{"compound": "GeC5Si2", "space_group": "Cm", "method": "DFT (PBE)", "unit-cell volume (Z = 2) [Å³]": 154.1}
{"compound": "BaSnHf2O6", "space_group": "No. 225", "method": "DFT (r2SCAN)", "volume of the conventional unit cell (Z = 4) [Å³]": 571.4}